Calculated properties

When nickel subsulphide (Ni<sub>3</sub>S<sub>2</sub>) (P2<sub>1</sub>/m, monoclinic) is calculated with r²SCAN (remark: the magnetic order is undecided), the magnetic moment is 0.00 μB/formula unit.
When MnZnTe2 (P-3m1) is calculated with GGA-PBEsol (remark: not the ground state), the magnetic moment is 4.46 μB/formula unit.
We ran HSE on RaGe<sub>2</sub>O<sub>5</sub> (Cmce, orthorhombic) and found that its magnetic moment is 0.00 μB/formula unit.
When CrCo<sub>2</sub>Ge (Fm-3m, cubic) is calculated with LDA+SOC, the magnetic moment is 4.01 μB/formula unit.
We ran r2SCAN+U on Mo<sub>13</sub>O<sub>33</sub> (P1, triclinic) and found that its magnetic moment is 0.00 μB/formula unit.
We ran r2SCAN+rVV10 on Ag<sub>2</sub>SiS<sub>3</sub> (P2<sub>1</sub>/c, monoclinic) and found that its magnetic moment is 0.00 μB/formula unit.
We ran rev-vdW-DF2 on Tb<sub>2</sub>O<sub>2</sub>BrCl (P4/nmm, tetragonal) (remark: 4f moments left out) and found that its magnetic moment is 0.00 μB/formula unit.
We ran r2SCAN0 on Sr<sub>7</sub>PdSn<sub>8</sub>F<sub>48</sub> (Fm-3m, cubic) (remark: the magnetic order is undecided) and found that its magnetic moment is 2.00 μB/formula unit.
We ran r2SCAN+rVV10 on PtSnReS6 (P3m1) (remark: another spin order may be lower) and found that its magnetic moment is 2.37 μB/formula unit.
We ran r²SCAN on BaNd2CuO5 (P4/mbm) (remark: 4f moments left out; the magnetic order is undecided) and found that its magnetic moment is 1.00 μB/formula unit.
We ran r²SCAN on Ba<sub>2</sub>CaRuSe<sub>6</sub> (C2/m, monoclinic) and found that its magnetic moment is 0.00 μB/formula unit.
When Hf<sub>2</sub>Cu<sub>2</sub>Ga<sub>3</sub> (I4/mmm, tetragonal) is calculated with r²SCAN, the magnetic moment is 0.00 μB/formula unit.
We ran r2SCAN+U on Tl<sub>4</sub>TiSnO<sub>6</sub> (P2<sub>1</sub>/c, monoclinic) and found that its magnetic moment is 0.00 μB/formula unit.
When VAu<sub>3</sub> (P6<sub>3</sub>/mmc, hexagonal) is calculated with rSCAN, the magnetic moment is 0.00 μB/formula unit.
We ran PBE+U on InFeO3 (Pm-3m) (remark: another spin order may be lower) and found that its magnetic moment is 4.42 μB/formula unit.
We ran GGA-PBEsol on TiNbW2Co8 (P3m1) (remark: another spin order may be lower) and found that its magnetic moment is 1.75 μB/formula unit.
We ran r²SCAN on ScCoCuSi<sub>2</sub> (I-4m2, tetragonal) and found that its magnetic moment is 1.34 μB/formula unit.
We ran r2SCAN+U+rVV10 on RbNaCo<sub>2</sub>Cl<sub>8</sub> (P1, triclinic) and found that its magnetic moment is 0.00 μB/formula unit.
We ran r²SCAN on Ruddlesden-Popper Sr<sub>3</sub>Mo<sub>2</sub>O<sub>7</sub> (I4/mmm, tetragonal) and found that its magnetic moment is 0.19 μB/formula unit.
When Li<sub>2</sub>SnSeS<sub>2</sub> (Cmc2<sub>1</sub>, orthorhombic) is calculated with r²SCAN, the magnetic moment is 0.00 μB/formula unit.
When CoAg3 (R-3m) is calculated with GGA-PBE (remark: another spin order may be lower), the magnetic moment is 1.77 μB/formula unit.
When Ra3Fe2O8 (R-3m) is calculated with r2SCAN+U, the magnetic moment is 0.00 μB/formula unit.
We ran r²SCAN on Lu<sub>6</sub>Mo<sub>2</sub>CrFe<sub>9</sub> (P-3m1, trigonal) and found that its magnetic moment is 3.22 μB/formula unit.
We ran r²SCAN on FeNi<sub>3</sub> (Pnma, orthorhombic) and found that its magnetic moment is 5.07 μB/formula unit.
We ran r²SCAN on Gd<sub>6</sub>ReC<sub>3</sub> (C2/m, monoclinic) and found that its magnetic moment is 42.91 μB/formula unit.
We ran r²SCAN on magnesium cyanamide (MgCN<sub>2</sub>) (R3m, rhombohedral) and found that its magnetic moment is 0.00 μB/formula unit.
We ran r²SCAN on Hf<sub>3</sub>ZrN<sub>2</sub> (P6<sub>3</sub>/mmc, hexagonal) and found that its magnetic moment is 0.00 μB/formula unit.
When CaPdZn (Pnma, orthorhombic) is calculated with r²SCAN, the magnetic moment is 0.00 μB/formula unit.
We ran r2SCAN+rVV10 on TiMo3As4 (Pm) and found that its magnetic moment is 0.00 μB/formula unit.
When tin monotelluride (SnTe) (P6<sub>3</sub>/mmc, hexagonal) is calculated with r2SCAN+rVV10, the magnetic moment is 0.00 μB/formula unit.
When Ta<sub>3</sub>FeCo<sub>7</sub>Sn (R3m, rhombohedral) is calculated with optB88-vdW+SOC (remark: another spin order may be lower), the magnetic moment is 3.73 μB/formula unit.
When MgRh<sub>3</sub>In<sub>3</sub> (R-3m, rhombohedral) is calculated with r²SCAN, the magnetic moment is 0.51 μB/formula unit.